First-principles data

Task: estimate the r²SCAN result for Cu₂SiO₃ (space group Imm2).
Answer: Cu-site Vzz 9.13 ×10²¹ V/m², quadrupole asymmetry parameter for copper 0.05, absolute value of eQV_zz/h at the copper nucleus 48.6 MHz, max. NQR freq. (Cu) 24.3 MHz, Si-site Vzz 2.43 ×10²¹ V/m² and quadrupole asymmetry parameter for silicon 0.75

Q: What does r²SCAN give for LiSc3Pa3S8 (space group R-3m)?
A: The Li-site Vzz is 0.00 ×10²¹ V/m², the Sc-site Vzz is -0.45 ×10²¹ V/m², the quadrupole asymmetry parameter for scandium is 0.50, the absolute value of eQV_zz/h at the scandium nucleus is 2.41 MHz and the max. NQR freq. (Sc) is 0.503 MHz.

Q: What does r²SCAN give for La₂CrPt₃As₄ (lanthanum chromium platinum arsenide) (space group P-4m2)?
A: The La-site Vzz is 1.23 ×10²¹ V/m², the quadrupole asymmetry parameter for lanthanum is 0.03, the absolute value of eQV_zz/h at the lanthanum nucleus is 6.13 MHz, the max. NQR freq. (La) is 1.31 MHz, the Cr-site Vzz is 0.52 ×10²¹ V/m² and the quadrupole asymmetry parameter for chromium is 0.00.

Q: What does r2SCAN+U give for Mo(PO₄)F (space group C2/m)?
A: The F-site Vzz is 8.64 ×10²¹ V/m² and the quadrupole asymmetry parameter for fluorine is 0.79.

Q: What does r2SCAN+U give for CdFeTeO₆ (space group P4₂nm)?
A: The Cd-site Vzz is -3.65 ×10²¹ V/m², the quadrupole asymmetry parameter for cadmium is 0.64, the Fe-site Vzz is 2.06 ×10²¹ V/m², the quadrupole asymmetry parameter for iron is 0.68, the Te-site Vzz is 1.90 ×10²¹ V/m² and the quadrupole asymmetry parameter for tellurium is 0.25.

Task: estimate the r²SCAN result for Sr₃HgPtO₆ (strontium mercury platinum oxide) (space group R-3c).
Answer: Sr-site Vzz -4.61 ×10²¹ V/m², quadrupole asymmetry parameter for strontium 0.33, absolute value of eQV_zz/h at the strontium nucleus 34.0 MHz, max. NQR freq. (Sr) 5.62 MHz, O-site Vzz 9.83 ×10²¹ V/m² and quadrupole asymmetry parameter for oxygen 0.77

Task: estimate the r²SCAN result for intermetallic V₆MnNi (space group Pm-3).
Answer: V-site Vzz 4.23 ×10²¹ V/m², quadrupole asymmetry parameter for vanadium 0.50, absolute value of eQV_zz/h at the vanadium nucleus 5.32 MHz, max. NQR freq. (V) 1.11 MHz, Mn-site Vzz 0.00 ×10²¹ V/m² and Ni-site Vzz 0.00 ×10²¹ V/m²

Task: estimate the r²SCAN result for intermetallic TiCrRh₆ (space group P4/mmm).
Answer: Ti-site Vzz -0.34 ×10²¹ V/m², quadrupole asymmetry parameter for titanium 0.00, absolute value of eQV_zz/h at the titanium nucleus 2.05 MHz, max. NQR freq. (Ti) 0.440 MHz, Cr-site Vzz 0.61 ×10²¹ V/m² and quadrupole asymmetry parameter for chromium 0.00